Simulation summary

Calculations on CoAu5In2Bi2 [P3m1] (at 1 GPa) with PBEsol+DMFT yield an electronic specific-heat coefficient γ of 13.52 mJ/(mol K²).